First-principles data

| Crystal | Symmetry | Method | Shear modulus [GPa] | Young's modulus [GPa] | Poisson ratio | Density [g/cm³] | Hydrostatic bulk modulus [GPa] | Universal anisotropy index |
|---|---|---|---|---|---|---|---|---|
| Sr4GaSi3 | Pmm2 | DFT (r2SCAN) | 32.8 | 78.4 | 0.20 | 3.66 | 42.7 | 0.16 |